Q: What does PBE+U give for Mn2V2Ta2O9 [P-3c1]?
A: The cell volume is 358.5 Å³ and the number of formula units Z is 2.

Task: estimate the r²SCAN+rVV10 result for orthorhombic Al2Te2S [Imm2].
Answer: cell volume 601.2 Å³ and number of atoms in the cell 20

Q: What does r²SCAN+rVV10 give for triclinic AgICl5 [P-1]?
A: The cell volume is 420.7 Å³ and the number of atoms in the cell is 14.

Q: What does r2SCAN give for hexagonal intermetallic Hf2Pd7Pt6 [P63/mcm]?
A: The cell volume (30 atoms) is 466.8 Å³ and the volume per atom is 15.56 Å³.

Task: estimate the HSE06 result for tetragonal ordered PdNiGe0.5Si0.5 [P4mm].
Answer: cell volume 77.54 Å³ and number of atoms in the cell 6

Q: What does LDA give for tetragonal intermetallic Y4Hf3 [I4/mmm]?
A: The cell volume is 350.7 Å³, the number of formula units Z is 2 and the volume per atom is 25.05 Å³.

Q: What does vdW-DF2 give for monoclinic thallium mercury sulfide (Tl2Hg3S4) [C2/c] (remark: it relaxed far from the starting structure)?
A: The cell volume is 1143 Å³ and the number of formula units Z is 4.

Task: estimate the r2SCAN result for orthorhombic intermetallic Hf3Sc3Rh4In6 [Amm2].
Answer: cell volume 628.7 Å³ and number of formula units Z 2

Task: estimate the HSE06+D3 result for rhombohedral cadmium sulphide [R-3m].
Answer: cell volume (hexagonal axes, 12 atoms) 304.3 Å³

Task: estimate the r2SCAN result for L12 erbium trialuminide.
Answer: cell volume 74.36 Å³ and number of atoms in the cell 4

Task: estimate the PBEsol result for orthorhombic Zr5NbC2N4 [Amm2].
Answer: cell volume (Z = 2) 312.4 Å³ and volume per atom 13.02 Å³

Q: What does GFN1-xTB (tight binding) give for tetragonal InB3P4 [P-4m2]?
A: The cell volume is 120.2 Å³, the number of formula units Z is 1 and the volume per atom is 15.03 Å³.

Task: estimate the MS0 result for rhombohedral calcium bismuth tantalum oxide (Ca2BiTaO6) [R-3].
Answer: cell volume (hexagonal axes) 426.0 Å³ and number of formula units Z 3

Task: estimate the r²SCAN+rVV10 result for monoclinic silver tin telluride (Ag3Sn4Te8) [C2/m].
Answer: cell volume (30 atoms) 861.9 Å³

Task: estimate the r²SCAN+D3(BJ) result for monoclinic TaSeS [Cm].
Answer: cell volume (Z = 8) 502.7 Å³ and volume per atom 20.95 Å³

Task: estimate the r²SCAN+rVV10 result for CsAsBr4 [P-1].
Answer: cell volume 398.5 Å³ and number of atoms in the cell 12

Task: estimate the PET-MAD-S 1.6 (machine-learned potential) result for orthorhombic PbSi2Ge3 [C222].
Answer: cell volume (Z = 4) 586.9 Å³

Q: What does HSE06+D3(BJ) give for monoclinic La3H2FCl6 [Cm]?
A: The cell volume (Z = 2) is 532.2 Å³.

Task: estimate the r2SCAN result for tetragonal intermetallic CrPd6Pt [P4/mmm].
Answer: cell volume (Z = 1) 118.7 Å³

Task: estimate the SOGGA11 result for Au2Cu2SnSb [I4mm].
Answer: cell volume (Z = 2) 225.1 Å³

Q: What does r²SCAN+D3(BJ) give for tetragonal intermetallic Mg2WPt3 [P4/mmm]?
A: The cell volume is 90.96 Å³ and the number of atoms in the cell is 6.

Q: What does LDA give for rhombohedral barium mercury oxide (BaHgO2) [R-3m]?
A: The cell volume (hexagonal axes, 12 atoms) is 263.0 Å³ and the volume per atom is 21.92 Å³.

Q: What does r²SCAN+rVV10 give for orthorhombic sodium vanadium fluoride (NaVF3) [Fdd2]?
A: The cell volume is 1061 Å³ and the number of formula units Z is 16.

Q: What does r2SCAN give for cubic hafnium germanide (Hf3Ge) [Pm-3n]?
A: The cell volume is 158.8 Å³ and the number of formula units Z is 2.